SrPdGa₃ (Cmcm) by r2SCAN => net moment 0.00 μB/atom
AgAlSe₂ (P2₁3) by r2SCAN+rVV10 => net moment 0.00 μB/atom
PuBr₃Cl (Imma) by r2SCAN+rVV10 => net moment 0.00 μB/atom
W₆MoCr (Cmmm) by r2SCAN => net moment 0.03 μB/atom
Pd2Au2MoTe5 (P1) by r2SCAN+rVV10 => net moment 0.00 μB/atom
brucite Mg(OH)2 (P-3m1) by r2SCAN+rVV10 => net moment 0.00 μB/atom
Y11Mg9Cu4 (Cmmm) by r2SCAN => net moment 0.00 μB/atom
TaNbCo8Cu2 (P-4m2), 1 + 1 superlattice by OFR2 => net moment 0.63 μB/atom
FeCoPd₆ (P4/mmm) by r2SCAN => net moment 0.95 μB/atom
LaCo₂GeN (Cmcm) by r2SCAN => net moment 0.00 μB/atom
Ti₃In₂ (R3̄m) by r2SCAN-L => net moment 0.32 μB/atom
AcSb (Fm3̄m) by r2SCAN => net moment 0.00 μB/atom